With r2SCAN + SOC, we obtain for electrons in Cs2GeSe4 [C2/m] a maximum PF/τ at 300 K of 11 ×10¹⁰ W/(m K² s), a maximum PF/τ at 600 K of 14 ×10¹⁰ W/(m K² s) and a maximum PF/τ at 900 K of 16 ×10¹⁰ W/(m K² s).